DFT results

At the r²SCAN+U level, InCr(BO3)2 (space group R-3) shows a shortest B–O distance of 1.38 Å, a shortest Cr–O distance of 2.00 Å and a shortest In–O distance of 2.18 Å.